First-principles data

Cs2AlBS4 (space group C2) / DFT (r2SCAN) / electronic part of the relative permittivity (ε_el) 3.49
monoclinic Na4Bi2Te (space group C2/m), wavelength: 633, thickness: 10 / r2SCAN, from the optical spectrum / Drude plasma frequency 2.01 eV
rhombohedral MgGaF3 (space group R3m) / hybrid DFT (HSE06) / calculated bandgap 4.67 eV
rhombohedral GaAlSeS2 (space group R-3m) / hybrid DFT (HSE06) / calculated bandgap 2.52 eV